Formula; Symmetry; System; Method; Remark; Result
LiNb10O18; P21/c, no. 14; -; DFT (r2SCAN); -; "ρ 5.71 g/cm3; energy relative to the most stable decomposition products 32 meV per atom; atomization energy per atom 6.70 eV atom⁻¹; N(EF) 0.23 per eV per atom"
niobium monoxide; Pm-3m, no. 221; substitutional Ba impurity at the Nb site, 1 of 12 replaced; PBEsol+DMFT; -; "largest long-lived d-shell local moment in the paramagnetic state 0.128 Bohr magnetons; highest instantaneous on-site magnetic moment of the d electrons 1.595 Bohr magnetons"
ScIr4Sn6; I-42m; -; DFT (r2SCAN); -; "occupation n_3d per Sc atom 1.6; occupied Sc 3d band centre relative to EF -2.34 eV; occupation n_5d per Ir atom 8.2; occupied Ir 5d band centre relative to EF -3.41 eV; occupation n_5s per Sn atom 1.4; occupied Sn 5s band centre relative to EF -8.32 eV"
Li4Sn3; Immm, no. 71; -; DFT (r2SCAN); -; "modulus of rigidity 21 GPa; Young's modulus E 52 GPa"
RbTlAgF3; P21/m, no. 11; -; r2SCAN shifted to the HSE06 gap; -; "long-wavelength refractive index 2.01; clamped-ion dielectric permittivity ε(∞) 4.02; refractive index at a wavelength of 589 nm 2.16; Δn(λ → ∞) 0.325; birefringence at a wavelength of 589 nm 0.511; direct absorption onset at α = 1 μm⁻¹ 3.02 eV"
PdAg12Au3; P4/mmm, no. 123; -; DFT (r2SCAN); -; "reflectivity at 450 nm 59 %; reflectivity at 550 nm 81 %; reflectivity at 633 nm 88 %; reflectivity at 650 nm 89 %"
Zn2Ga5; R-3m; -; DFT (r2SCAN); -; "interband ε2 at 3 eV 11; interband ε2 at 5 eV 2.3"
MoCoP2; Pnma; -; DFT (r2SCAN); -; "interband ε2 at 3 eV 17; interband ε2 at 5 eV 15"
K4NpTa3O12; Im-3m; -; DFT (r2SCAN); -; magnetization 0.087 T
Ni5P2; Ibam, no. 72; -; DFT (r2SCAN); -; "absorption cross section per particle volume (C_abs/V) for a small sphere immersed in water, 400 to 700 nm 20 μm²/μm³; absorption cross section per particle volume (C_abs/V) for a small sphere immersed in water, 700 to 1350 nm 4.8 μm²/μm³"
Ta4CoRh; F-43m, no. 216; -; DFT (r2SCAN); "not the ground state; doubtful"; "ρ 14.40 g/cm3; average nearest-neighbor distance 2.772 Å; unit-cell edge length a 7.421 Å; mean distance d_avg of the 6 nearest atoms from the Ta site 2.624 Å"
FeOCl-type titanium nitride bromide; -; -; Boltzmann equation in r2SCAN+rVV10; -; "relative coherence contribution to the lattice thermal conductivity at room temperature (BTE, r2SCAN) 2.00 %; max/min LTC anisotropy at room temperature (DFT-r2SCAN + BTE) 14.53; lattice thermal conductivity along the least conductive direction at room temperature (BTE, r2SCAN) 1.21 W/mK; average phonon linewidth-to-frequency ratio at room temperature from the Boltzmann transport equation with r2SCAN 2.00 %; average lattice thermal conductivity at room temperature (r2SCAN+rVV10) 10.08 W/mK"
BeZnTe2; P3m1, no. 156; -; PET-OMat-S (machine-learned potential); -; "lowest zone-centre optic mode frequency (negative when imaginary) 51.90 cm⁻¹; directionally averaged lattice thermal conductivity κL at room temperature 17.59 W/mK; κL perpendicular to c at room temperature 18.65 W/mK; lattice thermal conductivity κL along c at room temperature 15.49 W/mK; average κL at room temperature (isotopically pure) 18.82 W/mK"
1T-PtS2; P-3m1; -; HSE06 + SOC; -; "intrinsic a-axis conductivity per unit relaxation time (σa/τ) at T = 600 K 5.4e-05 ×10¹⁸ per Ω m s; intrinsic a-axis conductivity per unit relaxation time (σa/τ) at T = 900 K 0.0076 ×10¹⁸ per Ω m s; intrinsic c-axis conductivity per unit relaxation time (σc/τ) at T = 600 K 6e-05 ×10¹⁸ per Ω m s; intrinsic c-axis conductivity per unit relaxation time (σc/τ) at T = 900 K 0.0078 ×10¹⁸ per Ω m s"
BaYPt; P4/nmm, no. 129; -; DFT (r2SCAN); -; "ε′(633 nm) -1.7; imaginary part of the dielectric function at 633 nm 9.8"
MgCrRu2; P4/mmm, no. 123; -; DFT (r2SCAN); -; density of states at the Fermi level 0.76 per eV per atom